With r2SCAN+rVV10, we obtain for C6H10O (P2_12_12_1, orthorhombic) a m*_DOS (electrons) of 11 m_0, an effective density of states at the conduction band edge at 300 K of 9.5e+20 cm⁻³, an energy of the next conduction band above the lowest one of 0.00 eV, an effective mass (holes) of 5.6 m_0, a hole DOS mass mdh of 9.2 m_0 and an effective density of states at the valence band edge at 300 K of 7e+20 cm⁻³.

Calculations on mobile holes (h⁺) in TaBO4 (I4_1/amd, tetragonal) with r2SCAN with spin–orbit coupling yield a Seebeck coefficient at 900 K and a carrier concentration of 1e+18 cm⁻³ of 771 uV/K, a Seebeck coefficient at 900 K and a carrier concentration of 1e+19 cm⁻³ of 573 uV/K, a Seebeck coefficient at 900 K and a carrier concentration of 1e+20 cm⁻³ of 376 uV/K and a Seebeck coefficient at 900 K and a carrier concentration of 1e+21 cm⁻³ of 190 uV/K.

Calculations on Mo on Sr's site in Sr3MoO6 (P21/c) (site 2a at 0 0 0, in the growth that favours it most) with r2SCAN with HSE06 band edges (remark: further charges may be stable) yield a charge-state +5 formation energy (EF at the VB maximum) of -13.71 eV, a charge-state +4 formation energy (EF at the VB maximum) of -12.53 eV and a charge-state +3 formation energy (EF at the VB maximum) of -9.57 eV.

With HSE06, we obtain for C30H22N6 (P-1, triclinic) a theoretical direct band gap of 1.63 eV and a theoretical energy gap including spin-orbit interaction of 1.63 eV.

Calculations on RbK3Te2 (P-4m2) with r2SCAN+rVV10 yield an average net Bader charge per Rb atom of 0.75 e, an average net Bader charge per K atom of 0.78 e and an average net Bader charge per Te atom of -1.54 e.

With r2SCAN with spin–orbit coupling, we obtain for electrons in fergusonite LuNbO4 (C2/c) a Seebeck coefficient at 900 K and a carrier concentration of 1e+18 cm⁻³ of -837 uV/K, a Seebeck coefficient at 900 K and a carrier concentration of 1e+19 cm⁻³ of -638 uV/K, a Seebeck coefficient at 900 K and a carrier concentration of 1e+20 cm⁻³ of -440 uV/K and a Seebeck coefficient at 900 K and a carrier concentration of 1e+21 cm⁻³ of -244 uV/K.

Calculations on mobile holes (h⁺) in ordered In0.875Al0.125Sb (F-43m, cubic) with HSE06 with spin–orbit coupling yield a Seebeck coefficient at 300 K and a carrier concentration of 1e+18 cm⁻³ of 409 uV/K, a Seebeck coefficient at 300 K and a carrier concentration of 1e+19 cm⁻³ of 218 uV/K and a Seebeck coefficient at 300 K and a carrier concentration of 1e+20 cm⁻³ of 74 uV/K.

Calculations on MnBe3 (P4/mmm, tetragonal) with r2SCAN+DMFT at 600 K with a fixed double counting yield a magnetic-ion contribution to the states at the poorer edge of the DMFT gap (0 if there is no gap or a wide band sets it) of 0.00 %.

With r2SCAN, we obtain for CuAu2Sn4 (C2/m, monoclinic) an optical reflectivity R at 450 nm of 72 %, an optical reflectivity R at 550 nm of 77 %, an optical reflectivity R at 633 nm of 79 % and an optical reflectivity R at 650 nm of 78 %.

Calculations on CaZn2 (P63/mmc) with r2SCAN yield a magnetization M of 0.0 Bohr magnetons per atom.

With r2SCAN, we obtain for Pt4Cu3 (R3, rhombohedral) a g(EF) of 0.83 per eV per atom.

With r2SCAN, we obtain for CaAu4Al8Si (I4/mmm, tetragonal) a g(EF) of 0.22 per eV per atom.

Calculations on the a-SiO1.22N0.52/single-layer molybdenum diselenide heterojunction with r2SCAN with hybrid band edges (remark: a learned potential made the glass; this method failed its lab check) yield an electron barrier height of 2.348 eV and a hole barrier height of 2.429 eV.

With r2SCAN+rVV10, we obtain for CaLaY2As4 (P2/m) an average Bader volume of Ca of 14.2 Å^3, an average Bader volume of La of 22.3 Å^3, an average Bader volume of Y of 15.8 Å^3 and an average Bader volume of As of 35.4 Å^3.

With PBEsol with spin–orbit coupling, we obtain for Sr2PdPt3Al4 (P-4m2, tetragonal) a TCR at 300 K of 0.36 % per K, a ρ(77 K) of 5.5 micro-ohm cm, a ρ_wire (8 nm, 300 K, best of three axes) of 36 micro-ohm cm, a current-weighted carrier mean free path ℓ (300 K) of 6.2 nm, a Drude lifetime τD at T = 300 K of 10 fs and an electron thermal conductivity ke at 300 K (WF law) of 26 W/(m K).

With r2SCAN, we obtain for Sr2LaZn (P4mm, tetragonal) a La–Zn nearest-neighbor distance of 3.18 Å, a Sr–Zn nearest-neighbor distance of 3.44 Å and a nearest-neighbour spacing d(Sr–Sr) of 3.92 Å.

Calculations on the (010) surface of C8H12MnN10O2 (Cc) (ending in H over H, H, H, 2 C, NH, N (out of ON2), C, C, H, N, ON (out of ON2), N, Mn and H, from the bulk band edges) with HSE06 yield a surface ionisation energy of 5.4 eV.

With r2SCAN+rVV10, we obtain for Rb2TlAlCl6 (P2_1/c, monoclinic) a principal EFG component Vzz at the Rb site of -2.12 ×10²¹ V/m², a ηQ(Rb) of 0.25, a Rb quadrupolar coupling magnitude of 6.84 MHz, a frequency of the uppermost Rb NQR line of 3.46 MHz, a principal EFG component Vzz at the Tl site of 1.80 ×10²¹ V/m² and a ηQ(Tl) of 0.44.

Calculations on Cu2HgSiSe3S (Cm, monoclinic) with r2SCAN yield an average frequency weighted by the Cu partial VDOS of 113 cm-1, an average frequency weighted by the Hg partial VDOS of 58 cm-1, an average frequency weighted by the Si partial VDOS of 351 cm-1, an average frequency weighted by the Se partial VDOS of 158 cm-1 and an average frequency weighted by the S partial VDOS of 265 cm-1.

Calculations on Fe6O7F5 (C2, monoclinic) with r2SCAN+U yield a magnetization M of 0.1 Bohr magnetons per atom.

With r2SCAN, we obtain for YCoIr2Ga4 (R-3m, rhombohedral) a DOS at EF with SOC of 0.41 per eV per atom.

Calculations on MnAsS4 (C2/m, monoclinic) with LDA yield a magnetization M of 0.3 Bohr magnetons per atom.

Calculations on LiTa4O8 (Cm) with r2SCAN yield a plasma energy ħω_p of 1.07 eV, a root-mean-square Fermi velocity of 2.03 ×10⁵ m/s, a ρλ of 91.8 ×10⁻¹⁶ Ω m², a minimum plasma frequency of 0.73 eV, a max. plasma freq. of 1.23 eV and a ρλ product along the best axis of 63.4 ×10⁻¹⁶ Ω m².

With r2SCAN+rVV10 shifted to the HSE06 gap, we obtain for Cs2Li4BiSb (Pmm2, orthorhombic) a refractive index along the a axis at 589 nm of 3.03, a b-axis refractive index at 589 nm of 3.26 and a c-axis refractive index at 589 nm of 3.34.

With HSE06, we obtain for LaTh2ON3 (R-3m, rhombohedral) a theoretical direct band gap of 2.88 eV and a theoretical energy gap including spin-orbit interaction of 2.15 eV.

Calculations on MgSe (R3m, rhombohedral) with r2SCAN and r2SCAN+rVV10 yield an electronic dielectric constant of 4.24, an ionic permittivity of 2.41, a real part of the refractive index of 2.06, a Δn of 0.014, a below-bandgap Fresnel reflectance of 0.120 and a high-frequency polarizability α∞ of 6.46 Å³ per formula unit. Experimentally, MgSe (phase not stated) has a refractive index of 2.42 (at 589 nm). Experimentally, MgSe (rock-salt, Fm-3m) has an electronic permittivity of 5.95.

With r2SCAN, we obtain for Y2RuIr (P4/mmm) (remark: metallic, and in good metals electrons carry most of the heat) a bulk modulus divided by modulus of rigidity of 2.29, a longitudinal sound velocity of 4.56 km/s, a shear-wave speed cs of 2.40 km/s, a Debye-averaged speed of sound of 2.68 km/s, a Debye temperature of 296 K and a κ_min of 0.71 W/(m K).

With r2SCAN+rVV10, we obtain for Rb8Rh3O8 (C2/m, monoclinic) a cell volume per atom of 23 Å³ per atom.

With PBEsol+DMFT, we obtain for Ru substituting for Cu in stannite Cu2CdGeSe4 (I-42m) (25% Ru) a max. long-lived d moment (PM state) of 1.143 μB and a maximum equal-time d-shell moment of 1.821 μB.

With r2SCAN, we obtain for Ca3Ru4Si4 (I-43m, cubic) a plasma energy ħω_p of 1.76 eV, a root-mean-square Fermi velocity of 3.13 ×10⁵ m/s and a ρλ of 51.7 ×10⁻¹⁶ Ω m².

With r2SCAN with spin–orbit coupling, we obtain for mobile holes (h⁺) in Ca2V2O7 (C2/m, monoclinic) a Seebeck coefficient at 600 K and a carrier concentration of 1e+18 cm⁻³ of 819 uV/K, a Seebeck coefficient at 600 K and a carrier concentration of 1e+19 cm⁻³ of 621 uV/K, a Seebeck coefficient at 600 K and a carrier concentration of 1e+20 cm⁻³ of 423 uV/K and a Seebeck coefficient at 600 K and a carrier concentration of 1e+21 cm⁻³ of 228 uV/K.

Calculations on Sr2ZnS3 (Pnma, orthorhombic) (at 300 K) with r2SCAN yield a κL of 2.0 W/(m K), a lattice thermal conductivity κl in the absence of isotopic disorder of 2.1 W/(m K), a lattice thermal conductivity κL for 100 nm grains of 1.6 W/(m K), a phonon thermal diffusivity of 1.2 mm²/s, an isochoric heat capacity per unit volume of 1.64 MJ/(m³ K) and an anharmonic phonon linewidth as a percentage of phonon frequency (weighted by heat capacity) of 2.0.